{"formula": "Pn-3m SiC2N4(110) on P-4m2 AlGaAs2(100) [zincblende (110)]", "xc": "r2SCAN+rVV10", "work of interfacial separation [J/m²]": 0.85, "shortest nearest-neighbour distance across the interface [Å]": 1.90, "interface dipole (ID) [eV]": 1.11}
{"formula": "cubic NbN(100) on Ba2ZrS4(001)", "xc": "r2SCAN+rVV10", "remark": "this method failed a lab check: work of separation", "work of interfacial separation [J/m²]": 0.960}
{"formula": "TiTc(111) on WC(11-20), fit 4", "xc": "r2SCAN+rVV10", "work of interfacial separation [J/m²]": 5.17, "shortest nearest-neighbour distance across the interface [Å]": 1.97, "contact potential difference (CPD) [eV]": -0.545}
{"formula": "Al2O3(01−12) (corundum structure) covered by Au(001)", "xc": "r2SCAN+rVV10", "remark": "this method failed a lab check: a work of adhesion's change between two substrates", "work of separation (WoS) [J/m²]": 0.88, "min(W_sep, 2γ_metal) [J/m²]": 0.88, "contact angle θ [degrees]": 112, "expt.": "Au on Al2O3: work of adhesion 0.265 J/m² (liquid metal, at metal's melting point)"}
{"formula": "Li(100) on ThN(100)", "xc": "r2SCAN+rVV10", "work of interfacial separation [J/m²]": 1.34, "shortest nearest-neighbour distance across the interface [Å]": 2.00, "contact potential difference (CPD) [eV]": 0.511}
{"formula": "CsO(011) on RuSi(110)", "xc": "r2SCAN+rVV10", "work of interfacial separation [J/m²]": 0.60, "shortest nearest-neighbour distance across the interface [Å]": 3.61, "interface dipole (ID) [eV]": -3.52}
{"formula": "Fm-3m GdSb(100) on Pnma Co2Si(101)", "xc": "r2SCAN+rVV10", "work of interfacial separation [J/m²]": 2.38, "shortest nearest-neighbour distance across the interface [Å]": 2.49, "contact potential difference (CPD) [eV]": -0.88}
{"formula": "CrSb(10-10) on WS2(0001)", "xc": "r2SCAN+rVV10", "remark": "this method failed a lab check: work of separation", "work of interfacial separation [J/m²]": 0.319}
{"formula": "Cu(111) on YCuS2(001)", "xc": "r2SCAN+rVV10", "remark": "this method failed a lab check: work of separation", "work of interfacial separation [J/m²]": 0.752}
{"formula": "CaPtF6(01-12) on Ga2AsP(100) [zincblende (110)]", "xc": "r2SCAN+rVV10", "work of interfacial separation [J/m²]": 0.48, "shortest nearest-neighbour distance across the interface [Å]": 2.11, "interface dipole (ID) [eV]": -0.31}
{"formula": "P42/mnm MgF2(101) on Cmc21 Gd3GaO6(110)", "xc": "r2SCAN+rVV10", "work of interfacial separation [J/m²]": 0.741, "shortest nearest-neighbour distance across the interface [Å]": 2.02, "interface dipole (ID) [eV]": 0.781}
{"formula": "NbSi2(0001) on TaSi2(0001), fit 2", "xc": "r2SCAN+rVV10", "work of interfacial separation [J/m²]": 5.29, "shortest nearest-neighbour distance across the interface [Å]": 2.54, "contact potential difference (CPD) [eV]": -0.166}
{"formula": "VB2(10-11) on Li3As(10-10)", "xc": "r2SCAN+rVV10", "remark": "this method failed a lab check: work of separation", "work of interfacial separation [J/m²]": 1.20}
{"formula": "RuAl(100) on CrO2(110), fit 4", "xc": "r2SCAN+rVV10", "work of interfacial separation [J/m²]": 3.91, "shortest nearest-neighbour distance across the interface [Å]": 2.06, "contact potential difference (CPD) [eV]": -1.69}
{"formula": "Y2C(0001) on MoSe2(0001)", "xc": "r2SCAN+rVV10", "remark": "this method failed a lab check: work of separation", "work of interfacial separation [J/m²]": 1.46}
{"formula": "I-42d CuAlTe2(110) on I-42d CuInSe2(110), fit 3", "xc": "r2SCAN+rVV10", "work of separation (WoS) [J/m²]": 0.34, "smallest atom-to-atom distance between the two slabs [Å]": 2.33, "interfacial dipole step Δ_dip [eV]": -0.14}
{"formula": "Fm-3m MgS(100) on Pca21 HfO2(100)", "xc": "r2SCAN+rVV10", "work of interfacial separation [J/m²]": 1.64, "shortest nearest-neighbour distance across the interface [Å]": 1.97, "interface dipole (ID) [eV]": -0.676}
{"formula": "V3Sn(110) on hexagonal CdSe(11-20)", "xc": "r2SCAN+rVV10", "remark": "this method failed a lab check: work of separation", "work of interfacial separation [J/m²]": 2.62}
{"formula": "Si(111) on BeO2H2(001), fit 2", "xc": "r2SCAN+rVV10", "work of interfacial separation [J/m²]": 1.04, "shortest nearest-neighbour distance across the interface [Å]": 1.78, "interface dipole (ID) [eV]": 2.73}
{"formula": "MgAl2C2(0001) on CoF2(101)", "xc": "r2SCAN+rVV10", "work of interfacial separation [J/m²]": 1.35, "shortest nearest-neighbour distance across the interface [Å]": 1.79, "interface dipole (ID) [eV]": -1.25}
{"formula": "Ti3AlC2(0001) on Au(111)", "xc": "r2SCAN+rVV10", "work of interfacial separation [J/m²]": 4.24, "shortest nearest-neighbour distance across the interface [Å]": 2.66, "contact potential difference (CPD) [eV]": -0.386}
{"formula": "CuAlS2(110) on InSb(110)", "xc": "r2SCAN+rVV10", "work of interfacial separation [J/m²]": 0.317, "shortest nearest-neighbour distance across the interface [Å]": 2.65, "interface dipole (ID) [eV]": 0.794}
{"formula": "CuAlS2(110) on NaI(110)", "xc": "r2SCAN+rVV10", "work of interfacial separation [J/m²]": 0.341, "shortest nearest-neighbour distance across the interface [Å]": 2.71, "interface dipole (ID) [eV]": 1.37}
{"formula": "Imma MgB7(011) on P3121 Te(10-10)", "xc": "r2SCAN+rVV10", "work of interfacial separation [J/m²]": 1.65, "shortest nearest-neighbour distance across the interface [Å]": 2.24, "interface dipole (ID) [eV]": 0.76}